HSE predicts that monoclinic PtTl2K2O6 in No. 12 has a calculated energy gap of 2.40 eV.
r2SCAN+rVV10 predicts that orthorhombic Ho2Te3 in No. 70 (remark: 4f levels left out) has an energy above the ground-state hull of 0.0 meV/atom, a ρ of 7.00 g/cm3 and a formation energy with SOC of -1.646 eV per atom.
r²SCAN predicts that rhombohedral ScAgSe2 in No. 160 has a formation energy from the elements of -1.27 eV per atom.
r2SCAN+rVV10 gives rhombohedral Y3CeRb3Se8 in No. 166 a number of electrons in occupied 4p states per Rb atom of 6.0, a mean energy of the filled rubidium 4p states measured from the valence band edge of -10.28 eV, a number of electrons in occupied 5d states per Ce atom of 2.1, a number of electrons in occupied 4f states per Ce atom of 1.0, a mean energy of the filled cerium 4f states measured from the valence band edge of -0.54 eV and a number of electrons in occupied 4d states per Y atom of 1.7.
r²SCAN gives monoclinic Sn4PbZnNa2 in No. 9 a κL along a at room temperature (BTE, r2SCAN) of 0.80 W/m-K, a b-axis lattice thermal conductivity at room temperature from the Boltzmann transport equation with r2SCAN of 0.71 W/m-K, a c-axis lattice thermal conductivity at room temperature from the Boltzmann transport equation with r2SCAN of 0.72 W/m-K, a phonon mean-free-path at a normalised accumulated thermal conductivity of 0.5 at room temperature (Peierls–Boltzmann equation, r²SCAN) of 46.5 nm, an average lattice thermal conductivity κL at room temperature without isotope scattering (Boltzmann transport equation, r2SCAN) of 0.75 W/m-K and a four-phonon (4ph) share of scattering among the phonons responsible for heat transport at room temperature from the Peierls–Boltzmann equation in r2SCAN of 11.0 %.
r2SCAN+rVV10 predicts that the (21-30) surface of wurtzite AlSb in P63mc (ending in AlSb over AlSb, from the bulk band edges) has a VBM depth below vacuum of 4.93 eV. Experimentally, AlSb (phase not stated) has a surface ionisation energy of 5.22 eV (photothreshold).
r2SCAN+rVV10 gives tetragonal Bi3La4Sr2N2 in No. 139 an unscreened plasma energy of the conduction electrons of 1.78 eV, a smallest principal Drude plasma energy ħω_p of 0.45 eV, a lowest plasmon energy ħω_pl of 0.70 eV, a width of the transparency window above the plasmon of 0.38 eV, an opaque-surface solar absorptance α_sol of 66 % and a daylight transmission at 10 nm thickness of 46 %.
r²SCAN predicts that VCr3Al2C2 in P3m1 (remark: metallic, and in good metals electrons carry most of the heat) has a B/G ratio of 1.19, a longitudinal speed of sound of 8.05 km/s, a transverse wave speed cT of 5.07 km/s, a mean sound velocity vm of 5.58 km/s, a characteristic Debye temperature Θ of 737 K and a minimum lattice thermal conductivity of 2.0 W/m-K.
r2SCAN+rVV10 gives RbLiPbO2 in C2/m a number of electrons in occupied 2p states per O atom of 5.2 and a mean energy of the filled oxygen 2p states measured from the valence band edge of -1.43 eV.
r²SCAN gives rhombohedral RhCr2N in No. 160 a D(EF) of 0.56 per eV per atom.
GGA-PBEsol gives ZrCoBC in P4/nmm a formation energy from the elements of -0.69 eV per atom.
r²SCAN predicts that tetragonal In4MgSc3 in No. 139 has a main component Vzz of the EFG tensor at Mg of 0.76 ×10²¹ V/m², a Mg-site field-gradient asymmetry parameter of 0.00, a magnitude of the Mg quadrupole coupling constant of 3.67 MHz, a max. NQR freq. (Mg) of 1.10 MHz, a main component Vzz of the EFG tensor at In of -12.5 ×10²¹ V/m² and an In-site field-gradient asymmetry parameter of 0.65.